Computed values

According to HSEsol, NaZn2InTe4 (I-42m) has a total spin moment per formula unit of 0.00 μB. At the rev-vdW-DF2 level, Al3RhS6 (R3) shows a magnetic moment of 0.00 μB per formula unit.